Simulation summary

formula	symmetry	case	theory	result
2H-molybdenum sulfoselenide	P6₃mc, #186	300 K	r2SCAN+rVV10	a-axis lattice thermal conductivity 68 W m-1 K-1; lattice thermal conductivity along the b axis 68 W m-1 K-1; c-axis phonon thermal conductivity k_ph 3.4 W m-1 K-1
Sr2CaMgSe4	P2/m	at 600 K	r2SCAN+rVV10	lattice heat conductivity 1.5 W m-1 K-1; isotopically pure κ_ph 1.5 W m-1 K-1; lattice thermal conductivity at a grain size of 100 nm 1.2 W m-1 K-1; phonon thermal diffusivity 0.97 mm²/s; isochoric volumetric heat capacity 1.54 MJ/(m³ K); heat-capacity-weighted relative anharmonic linewidth (% of phonon frequency) 7.7
tetragonal Cr1 Fe1 Mg1 O4	P4₁22, #91	300 K	r2SCAN+U	a-axis lattice thermal conductivity 27 W m-1 K-1; lattice thermal conductivity along the b axis 27 W m-1 K-1; c-axis phonon thermal conductivity k_ph 29 W m-1 K-1
Sc2GeO5	C2/c	at 600 K	r2SCAN	a-axis lattice thermal conductivity 5.0 W m-1 K-1; lattice thermal conductivity along the b axis 4.8 W m-1 K-1; c-axis phonon thermal conductivity k_ph 4.8 W m-1 K-1
rhombohedral Al2 S5 Se1 Zn3	R3, #146	300 K	r2SCAN	a-axis lattice thermal conductivity 9.9 W m-1 K-1; lattice thermal conductivity along the b axis 9.9 W m-1 K-1; c-axis phonon thermal conductivity k_ph 9.2 W m-1 K-1
Zr2Se3S3	Pm	at 300 K	r2SCAN+rVV10	lattice heat conductivity 8.0 W m-1 K-1; isotopically pure κ_ph 8.1 W m-1 K-1; lattice thermal conductivity at a grain size of 100 nm 4.6 W m-1 K-1; phonon thermal diffusivity 4.8 mm²/s; isochoric volumetric heat capacity 1.65 MJ/(m³ K); heat-capacity-weighted relative anharmonic linewidth (% of phonon frequency) 1.1
monoclinic Co1 Cr2 S1 Se3	Cm, #8	600 K	r2SCAN	lattice heat conductivity 1.8 W m-1 K-1; isotopically pure κ_ph 1.8 W m-1 K-1; lattice thermal conductivity at a grain size of 100 nm 1.5 W m-1 K-1; phonon thermal diffusivity 0.83 mm²/s; isochoric volumetric heat capacity 2.21 MJ/(m³ K); heat-capacity-weighted relative anharmonic linewidth (% of phonon frequency) 3.7
orthorhombic Na1 P2 S6 Sc1	Fdd2, #43	300 K	r2SCAN	lattice heat conductivity 1.2 W m-1 K-1; isotopically pure κ_ph 1.2 W m-1 K-1; lattice thermal conductivity at a grain size of 100 nm 0.95 W m-1 K-1; phonon thermal diffusivity 0.84 mm²/s; isochoric volumetric heat capacity 1.39 MJ/(m³ K); heat-capacity-weighted relative anharmonic linewidth (% of phonon frequency) 3.0
rhombohedral praseodymium orthoaluminate	-	300 K	r2SCAN	a-axis lattice thermal conductivity 7.3 W m-1 K-1; lattice thermal conductivity along the b axis 7.3 W m-1 K-1; c-axis phonon thermal conductivity k_ph 10 W m-1 K-1
orthorhombic Dy1 H3 Ni1 O7 S1	Pnma, #62	300 K	r2SCAN+U	lattice heat conductivity 1.4 W m-1 K-1; isotopically pure κ_ph 1.4 W m-1 K-1; lattice thermal conductivity at a grain size of 100 nm 1.2 W m-1 K-1; phonon thermal diffusivity 0.57 mm²/s; isochoric volumetric heat capacity 2.47 MJ/(m³ K)
orthorhombic Ca1 Mn1 O4 Si1	Pnma, #62	300 K	r2SCAN+U	lattice heat conductivity 4.8 W m-1 K-1; isotopically pure κ_ph 4.8 W m-1 K-1; lattice thermal conductivity at a grain size of 100 nm 3.3 W m-1 K-1; phonon thermal diffusivity 2.0 mm²/s; isochoric volumetric heat capacity 2.35 MJ/(m³ K); heat-capacity-weighted relative anharmonic linewidth (% of phonon frequency) 2.4
tetragonal As4 Be1 Cd1 Si2	I4̄, #82	600 K	r2SCAN	lattice heat conductivity 7.2 W m-1 K-1; isotopically pure κ_ph 7.3 W m-1 K-1; lattice thermal conductivity at a grain size of 100 nm 3.6 W m-1 K-1; phonon thermal diffusivity 3.9 mm²/s; isochoric volumetric heat capacity 1.87 MJ/(m³ K); heat-capacity-weighted relative anharmonic linewidth (% of phonon frequency) 1.3
trigonal Mo1 S2 Se2 W1	P3̄m1, #164	300 K	r2SCAN+rVV10	lattice heat conductivity 59 W m-1 K-1; isotopically pure κ_ph 71 W m-1 K-1; lattice thermal conductivity at a grain size of 100 nm 21 W m-1 K-1; phonon thermal diffusivity 31 mm²/s; isochoric volumetric heat capacity 1.89 MJ/(m³ K); heat-capacity-weighted relative anharmonic linewidth (% of phonon frequency) 0.22
orthorhombic Au2 Ba1 Ge1 Se4	I222, #23	300 K	r2SCAN+rVV10	a-axis lattice thermal conductivity 1.4 W m-1 K-1; lattice thermal conductivity along the b axis 0.47 W m-1 K-1; c-axis phonon thermal conductivity k_ph 1.0 W m-1 K-1
cubic Ba2 O6 Se1 Sr1	Fm3̄m, #225	300 K	r2SCAN	lattice heat conductivity 3.4 W m-1 K-1; isotopically pure κ_ph 3.5 W m-1 K-1; lattice thermal conductivity at a grain size of 100 nm 2.9 W m-1 K-1; phonon thermal diffusivity 1.5 mm²/s; isochoric volumetric heat capacity 2.25 MJ/(m³ K); heat-capacity-weighted relative anharmonic linewidth (% of phonon frequency) 2.2
triclinic O4 Rb4 Sn1	P1̄, #2	300 K	r2SCAN	a-axis lattice thermal conductivity 0.90 W m-1 K-1; lattice thermal conductivity along the b axis 0.73 W m-1 K-1; c-axis phonon thermal conductivity k_ph 0.81 W m-1 K-1